Calculated properties

SrHF [Pnma] / r²SCAN / energy above hull (E_hull) 15 meV/atom / atomization energy per atom 4.11 eV/atom / calculated density 3.64 g/cc
TiFe₄Au [F-43m], Sc at the Ti position, site fraction 1/4 / PBEsol+DMFT / largest local d moment surviving at long times in the paramagnet 1.619 Bohr magnetons / largest instantaneous d-shell magnetic moment 2.287 Bohr magnetons